Computed values

Crystal	Space group	Theory	Strongest infrared line wavenumber [cm⁻¹]	IR intensity of the most intense mode [km/mol]	Total IR intensity [km/mol]	Highest LO frequency of the IR-active modes [cm⁻¹]	experiment
BaNi3V2O8(OH)2	R-3m, No. 166	r²SCAN+U and HSE06	3252	7016	17927	3321	-
NiIn2SnO6	R3, No. 146	r²SCAN+U and HSE06	449	2008	6501	656	-
CsCl-type potassium fluoride	-	DFT (r2SCAN)	164	312	312	323	KF (cubic, Fm-3m): zone-centre LO phonon 326 cm⁻¹
KHgSbS3	C2/c	r²SCAN+rVV10 and r²SCAN	292	321	1695	378	-
ZnCoGeO4	P4122	r²SCAN+U and HSE06	416	830	4158	705	-